First-principles data

[HSE06 hybrid DFT] Be3HgS4 in Cmmm: volume of the unit cell = 233.6 Å³, number of atoms in the cell = 16
[r2SCAN meta-GGA] Sr3Mn2O6 in I4/mmm: volume of the unit cell (22 atoms) = 293.0 Å³, volume per atom = 13.32 Å³
[MS-PBEl] RhCu2Al in F-43m: volume of the unit cell (16 atoms) = 201.5 Å³
[r2SCAN meta-GGA] Ba5Y8Zn4O21 in I4/m: volume of the unit cell (76 atoms) = 1081 Å³
[vdW-DF3-opt2] Cd4S2TeSe in I-4: volume of the unit cell = 457.1 Å³, number of formula units Z = 2, volume per atom = 28.57 Å³
[r2SCAN meta-GGA] chalcopyrite MgSnAs2: volume of the unit cell = 442.4 Å³, number of atoms in the cell = 16
[r2SCAN+U] Sr2CrNpO6 in I4/m: volume of the unit cell = 268.0 Å³, number of formula units Z = 2, volume per atom = 13.40 Å³
[HISS] Cs2TeS2 in Cmc21: volume of the unit cell (20 atoms) = 740.3 Å³, volume per atom = 37.02 Å³
[DFT-LDA] RbTaO3 in R3m: volume of the unit cell (hexagonal axes, Z = 3) = 190.7 Å³, volume per atom = 12.72 Å³
[MACE-MPA-0+D3(BJ) (machine-learned potential)] scheelite-type LuVO4: volume of the unit cell (Z = 4) = 274.9 Å³
[PBE+D3(BJ)] TaPtSe4 in P2/m: volume of the unit cell = 130.4 Å³, number of atoms in the cell = 6, volume per atom = 21.73 Å³
[DFT (PBEsol)] HfRuPdSi2 in I-4m2: volume of the unit cell (10 atoms) = 151.0 Å³, volume per atom = 15.10 Å³
[r2SCAN meta-GGA] HfTaCu in P4/nmm: volume of the unit cell = 102.8 Å³, number of formula units Z = 2
[DFT-LDA] RuRh in P4/mmm: volume of the unit cell = 26.32 Å³, number of formula units Z = 1, volume per atom = 13.16 Å³
[MACE-MPA-0+D3(BJ) (machine-learned potential)] HfTi3Pd4In2Sb2 in C2: volume of the unit cell = 469.5 Å³, number of atoms in the cell = 24
[r2SCAN meta-GGA] Mg(OH)F in P212121: volume of the unit cell = 139.0 Å³, number of atoms in the cell = 16